Calculated properties

We ran r2SCAN on Y₂Ga₂Ge (C2/m, #12) and found that its ε″ (interband, 0.5 eV) is 57, its ε″ (interband, 0.75 eV) is 32, its ε″ (interband, 1 eV) is 23, its ε″ (interband, 1.25 eV) is 20, its ε″ (interband, 1.5 eV) is 17 and its ε″ (interband, 2 eV) is 18.
We ran r2SCAN on SrMg₅Ge₃ (Cmcm, #63) and found that its ε″ (interband, 0.5 eV) is 0.20, its ε″ (interband, 0.75 eV) is 0.70, its ε″ (interband, 1 eV) is 1.4, its ε″ (interband, 1.25 eV) is 5.5, its ε″ (interband, 1.5 eV) is 12 and its ε″ (interband, 2 eV) is 25.
We ran r2SCAN on CaY₂Al₂ (P4/mbm, #127) and found that its ε″ (interband, 3 eV) is 6.6 and its ε″ (interband, 5 eV) is 6.4.
We ran r2SCAN on Pd₅PtIn₂ (Pbam, #55) and found that its ε″ (interband, 0.5 eV) is 38, its ε″ (interband, 0.75 eV) is 27, its ε″ (interband, 1 eV) is 26, its ε″ (interband, 1.25 eV) is 25, its ε″ (interband, 1.5 eV) is 31 and its ε″ (interband, 2 eV) is 29.
We ran r2SCAN on VMoAl (Cmcm) and found that its ε″ (interband, 3 eV) is 23 and its ε″ (interband, 5 eV) is 9.1.
When SrNiZn (P6̄m2, #187) is calculated with r2SCAN, the ε″ (interband, 0.5 eV) is 55, the ε″ (interband, 0.75 eV) is 14, the ε″ (interband, 1 eV) is 20, the ε″ (interband, 1.25 eV) is 22, the ε″ (interband, 1.5 eV) is 19 and the ε″ (interband, 2 eV) is 15.
We ran r2SCAN on Y3Pd12Ag (P4/mmm) and found that its ε″ (interband, 0.5 eV) is 42, its ε″ (interband, 0.75 eV) is 27, its ε″ (interband, 1 eV) is 22, its ε″ (interband, 1.25 eV) is 16, its ε″ (interband, 1.5 eV) is 17 and its ε″ (interband, 2 eV) is 15.
We ran r2SCAN on LaIr₂Zn₄ (P4₂/mnm, #136) and found that its ε″ (interband, 3 eV) is 15 and its ε″ (interband, 5 eV) is 7.3.
When Y₄RuRh (I4₁/amd, #141) is calculated with r2SCAN, the ε″ (interband, 3 eV) is 12 and the ε″ (interband, 5 eV) is 8.1.